First-principles data

perovskite RbCaH₃
functional: diffusion Monte Carlo on cohesion (with LDA's fixed nodes)
DMC cohesive energy: 2.47 eV atom⁻¹

Cs₂SiF₆ in Fm3̄m, #225
functional: diffusion Monte Carlo on cohesion (with LDA's fixed nodes)
DMC cohesive energy: 4.75 eV atom⁻¹

C₆H₄BO₂Br in C2/c, #15
functional: diffusion Monte Carlo on cohesion (with LDA's fixed nodes)
DMC cohesive energy: 5.29 eV atom⁻¹